DFT results

We ran PET-OMAD-S (machine-learned potential) on TaZrC₂ in P4̄m2 and found that its volume of the conventional unit cell is 59.42 Å³ and its number of atoms in the cell is 4.